formula & symmetry & case & method & remark & result \\
\hline
Pt₂Co & Immm & on the lattice of RhPt2 & r²SCAN-L & - & DOS within ~0.2 eV of EF 0.903 states/eV per atom; average vF 3.683 10⁵ m/s; spin polarisation in the vicinity of the Fermi level -41.57 %; maximum atom-resolved spin moment 2.085 μB \\
Hf₂GeN & P6₃/mmc & on the lattice of Ti2GeN & HSE03+SOC & - & DOS within ~0.2 eV of EF 0.252 states/eV per atom \\
Ir3Zn & Cmmm & - & r2SCAN & - & DOS within ~0.2 eV of EF 0.802 states/eV per atom; average vF 4.835 10⁵ m/s; Drude plasma energy ħω_p averaged over directions 7.264 eV; direction-averaged ρλ 6.120 10⁻¹⁶ Ω m² \\
BiSe2 & R-3m & - & vdW-DF-cx & - & DOS within ~0.2 eV of EF 0.887 states/eV per atom \\
NiLa₂Si & R3m & on the lattice of La2NiGa & r2SCAN & - & DOS within ~0.2 eV of EF 0.681 states/eV per atom; average vF 2.610 10⁵ m/s; Drude plasma energy ħω_p averaged over directions 2.219 eV; free-carrier plasma energy in the ab plane 2.253 eV; intraband plasma frequency ωp (E ∥ c) 2.148 eV; direction-averaged ρλ 32.49 10⁻¹⁶ Ω m² \\
Al₄CuIr₅ & P4/mmm & -1.5% biaxial strain in the (001) plane & PBEsol & - & DOS within ~0.2 eV of EF 0.294 states/eV per atom; ΔE vs. the undeformed cell 7.879 meV/atom; average in-plane normal stress (+ tensile, − compressive) -6.231 GPa \\
AlNiRuNb & I4̄m2 & at 8 GPa & HSE06 & - & DOS within ~0.2 eV of EF 0.107 states/eV per atom \\
Ni₃Mo & R3̄m & - & PBEsol & - & DOS within ~0.2 eV of EF 1.504 states/eV per atom; average vF 2.526 10⁵ m/s; spin polarisation in the vicinity of the Fermi level -39.14 %; maximum atom-resolved spin moment 0.415 μB \\
FeTiBC & P4/nmm & - & MS2 & not the ground state & DOS within ~0.2 eV of EF 0.317 states/eV per atom; spin polarisation in the vicinity of the Fermi level -17.41 %; maximum atom-resolved spin moment 1.541 μB \\
PtPd2 & I4/mmm & - & r2SCAN & - & DOS within ~0.2 eV of EF 1.993 states/eV per atom; average vF 2.901 10⁵ m/s; Voigt–Reuss–Hill shear modulus 50.84 GPa; E_Hill 141.4 GPa; C11 310.8 GPa; C12 147.1 GPa \\
Y4NiCu3 & P4/mmm & - & optB86b-vdW & - & DOS within ~0.2 eV of EF 0.700 states/eV per atom \\
PbSnZnBeSb₄ & I4̄ & - & r²SCAN+SOC & - & DOS within ~0.2 eV of EF 0.083 states/eV per atom \\